{"compound": "Hf₂Mn₃Ge", "space_group": "P6₃/mmc, no. 194", "system": "j: 0.6, double counting: fixed, bands: r2scan, kelvin: 600", "method": "r2SCAN+DMFT at 600 K with J = 0.6 eV and a fixed double counting", "relative resistivity variation (assumed scattering rate 1/τ → 0.1/τ) [%]": 42, "paramagnetic-state electron thermal conductivity at 600 K from dynamical mean-field theory [W m-1 K-1]": 13.5}